DFT (r2SCAN) gives Pt2Cu5Ag (space group I4/mmm) (remark: doubtful: the cell and its end members may not have kept one structure) an energy of mixing from PtCu3 and PtAg3 in the Pm-3m structure of 52.17 meV/atom.